First-principles data

* NiTa₂O₆ [Pbcn]: r2SCAN+U unit-cell volume 403.6 Å³, number of formula units Z 4
* Au₃Cu [Pm-3m]: EAM (force field) unit-cell volume 62.84 Å³, number of formula units Z 1
* Cs2Zn(SO4)2·6H2O [P21/c]: DFT-r2SCAN unit-cell volume (62 atoms) 722.9 Å³
* Y3Al4 [Cmcm]: DFT-r2SCAN unit-cell volume 658.0 Å³, number of formula units Z 4
* rhombohedral BaTiO₃: BLYP unit-cell volume (hexagonal axes) 211.8 Å³, number of atoms in the cell 15, volume per atom 14.12 Å³
* CuMn₂Fe₃(PO₄)₆ [P1]: r2SCAN+U unit-cell volume 425.5 Å³, number of atoms in the cell 36
* B2 TiAl [Pm-3m]: MACE-MPA-0 (machine-learned potential) unit-cell volume (2 atoms) 32.71 Å³
* MoGeSi [I4mm]: DFT-PBEsol unit-cell volume (Z = 2) 84.36 Å³
* Sr₃Ga₃Ge₂SbO₁₄ [P321]: DFT-HSE06 unit-cell volume (23 atoms) 313.3 Å³, volume per atom 13.62 Å³
* TaMoW₈ [P-1]: DFT-HSE06 unit-cell volume 159.5 Å³, number of atoms in the cell 10
* Pb₂CaBiBr₂Cl [P4/mmm]: DFT-HSE06 unit-cell volume 246.9 Å³, number of formula units Z 1
* ZrO₂ [Pnma]: PET-OMAD-S (machine-learned potential) unit-cell volume 251.0 Å³, number of formula units Z 4, volume per atom 20.92 Å³
* LaB3O6 [Cc]: DFT-r2SCAN unit-cell volume 349.2 Å³, number of formula units Z 4
* Ta2CBi [P63/mmc]: DFT-r2SCAN unit-cell volume 133.7 Å³, number of formula units Z 2
* ordered W₀.₅Mo₀.₅Se₂ [P-6m2]: rVV10 unit-cell volume (6 atoms) 128.1 Å³
* Hf2Co2SnBi [P-4m2]: DFT-r2SCAN unit-cell volume 114.8 Å³, number of atoms in the cell 6, volume per atom 19.13 Å³
* CuSeO3 [P21/m]: r2SCAN+rVV10 unit-cell volume 137.2 Å³, number of atoms in the cell 10
* bromoform (CHBr₃) [P6₃]: DFT (LDA) unit-cell volume (Z = 2) 213.3 Å³, volume per atom 21.33 Å³
* LiZnN [P4/nmm]: PET-MAD-S 1.6 (machine-learned potential) unit-cell volume (6 atoms) 60.94 Å³
* VMoC₂ [P6₃/mmc]: DFT-PBE unit-cell volume (16 atoms) 154.4 Å³
* ZrTiInN [P-6m2]: MACE-MPA-0 (machine-learned potential) unit-cell volume (8 atoms) 127.8 Å³
* InGaS₂ [P-6m2]: optB88-vdW unit-cell volume 197.0 Å³, number of formula units Z 2
* Cr₂Sn₂O₇ [I4₁/amd]: PBE+U unit-cell volume 517.9 Å³, number of atoms in the cell 44
* Ni2CoCl6 [P-31m]: DFT-PBE unit-cell volume 215.6 Å³, number of atoms in the cell 9, volume per atom 23.96 Å³
* Fe5Si [C2/m]: SevenNet-l3i5 (machine-learned potential) unit-cell volume 133.7 Å³, number of formula units Z 2, volume per atom 11.14 Å³
* CsRbPtSe2 [Imm2]: r2SCAN+rVV10 unit-cell volume 302.6 Å³, number of atoms in the cell 10
* Ta₂VFeCo₂ [C2/m]: DFT-PBEsol unit-cell volume (Z = 2) 153.2 Å³, volume per atom 12.76 Å³
* MgCu₂In₂S₅ [Cm]: r2SCAN+D4 unit-cell volume 425.6 Å³, number of formula units Z 2
* ordered AgGaS₀.₅Se₁.₅ [C2]: HISS unit-cell volume (16 atoms) 381.7 Å³
* TaTi2C [Cmmm]: DFT-r2SCAN unit-cell volume 115.2 Å³, number of atoms in the cell 8
* Mg₂Sn₃O₈ [P6₃mc]: DFT-r2SCAN unit-cell volume (26 atoms) 315.1 Å³
* Y3Zr2N4 [C2/m]: DFT-r2SCAN unit-cell volume 275.6 Å³, number of formula units Z 2